First-principles data

Ba1 Nb2 O6 (010) surface (space group C2/m), 7.8 Å slab; DFT (r2SCAN); E_vac − E_CBM: 2.3 eV
AgZrF5 (space group Immm), electrons; HSE06 + SOC; maximum power factor divided by relaxation time at 300 K: 7.6 ×10¹⁰ W/(m K² s); maximum power factor divided by relaxation time at 600 K: 24 ×10¹⁰ W/(m K² s); maximum power factor divided by relaxation time at 900 K: 44 ×10¹⁰ W/(m K² s)